Crystal  Space group  Theory  Vibrational entropy S_vib at 298 K (r2SCAN) [J/(mol K)]  r2SCAN minimum phonon frequency ω_min over cell-doubling modes (< 0 if imaginary) [cm^-1]  max. phonon frequency at q = 0 (r2SCAN, without NAC) [cm^-1]  avg. phonon freq. (DFT, r2SCAN) [cm^-1]  Zero-point vibrational energy (ZPVE) from the r2SCAN meta-GGA [meV atom⁻¹]  r²SCAN minimum phonon frequency (negative if imaginary, otherwise set to 0) [cm^-1]
monoclinic W2Te3O15  P2/c  r2SCAN, harmonic  340  13  1066  409  76.0  0